Calculated properties

crystal, space group, method, remark, result
"SiO₂ (100) (I4̄2d)/Cs₂PtCl₆ (100) (Fm3̄m), coincidence cell 3", -, r2SCAN+rVV10, -, d_min (film–substrate) 2.16 Å
La3SbS2, Immm, r2SCAN+rVV10, -, DOS at EF 0.47 per eV per atom
InMnY₃S₇, P6₃, r2SCAN, -, pressure coefficient of the band gap dE_g/dP -33.1 meV/GPa; theoretical band gap volume deformation potential 1.84 eV; theoretical aV (lowest direct gap) 1.77 eV; logarithmic derivative of the magnetic moment with respect to volume 0.13; bulk modulus B 55.7 GPa
Bi₂Sr₅O₂, P4/mmm, HSE06+SOC, -, ratio of a-axis electrical conductivity to relaxation time at room temperature without doping 3.9e-06 ×10¹⁸ per Ω m s; ratio of a-axis electrical conductivity to relaxation time at 600 K without doping 0.0047 ×10¹⁸ per Ω m s; ratio of a-axis electrical conductivity to relaxation time at 900 K without doping 0.065 ×10¹⁸ per Ω m s; intrinsic c-axis conductivity normalised by the relaxation time τ at room temperature 5.7e-06 ×10¹⁸ per Ω m s; intrinsic c-axis conductivity normalised by the relaxation time τ at 600 K 0.0082 ×10¹⁸ per Ω m s; intrinsic c-axis conductivity normalised by the relaxation time τ at 900 K 0.12 ×10¹⁸ per Ω m s
a-Si₂₃C₂₀N₃₁H₂₆ (density 2.621 g/cm³), -, r2SCAN+rVV10, a learned potential made the glass, electronic dielectric constant εel 4.37; static dielectric constant ε0 7.80
CuFeCm₂O₆, P2₁/c, r2SCAN+U, -, hole effective mass mh* at 9° from the (001) normal 1.7 m_e; effective hole mass along a direction 9° from the a axis 2.4 m_e; mh* (∥ b) 2.6 m_e
PbTlPSe₄, Pna2₁, r2SCAN+rVV10, -, mh* (∥ b) 0.64 m_e; hole effective mass along the a axis 0.67 m_e; hole effective mass along the c axis 1.6 m_e
CoMg₄STe₄, I4̄, PBEsol, -, magnetic moment 0.30 μB per atom